First-principles data

tetragonal ordered La3Sn0.5Ge0.5 in No. 123 by r2SCAN -> μ_0M 0.022 T, spin polarization at the Fermi level -3 %